Simulation summary

Crystal, Functional, Remark, Insulator density [g/cm³], Insulator's optical permittivity
amorphous Dy0.6Hf0.4O1.7 on GaN, r²SCAN, a learned potential made the glass, 8.341, 3.809